Simulation summary

| Compound | Space group | Functional | Unit cell volume (Z = 2) [Å³] |
|---|---|---|---|
| Bi12SiO20 | I23 | r²SCAN | 1045 |